DFT results

| Compound | Symmetry | Case | Functional | Result |
|---|---|---|---|---|
| Cd3Hg2SeTe4 | R3m | - | GGA-PBEsol | elastic constant C44 12.12 GPa; Poisson's ratio (Hill average) 0.353; longitudinal speed of sound in a polycrystal 3.042 km/s; transverse speed of sound in a polycrystal 1.450 km/s; elastic Debye temperature 151.2 K |
| m-hafnium dioxide | - | defect pair of a Li interstitial defect and substitutional Y on the Hf site | HSE06 | metastable transition level above valence band (0/-1) 5.61 eV; metastable transition level below conduction band (0/-1) 0.08 eV |
| CdAl4As4Se | R3m | substitutional Co on the Al site, Wyckoff site 3a, (x, y, z) = (0, 0, 0.4), atomic chemical potentials minimizing the defect formation energy | r2SCAN with HSE06 band edges | formation energy with Fermi level at valence band top (charge +2) 1.55 eV; formation energy with Fermi level at valence band top (charge +1) 1.36 eV; formation energy with Fermi level at valence band top (charge 0) 1.68 eV; formation energy with Fermi level at valence band top (charge -1) 2.46 eV; formation energy with Fermi level at valence band top (charge -2) 4.97 eV |
| rock-salt LiCl | Fm-3m | - | r²SCAN | distance to the next valence band 0.00 eV |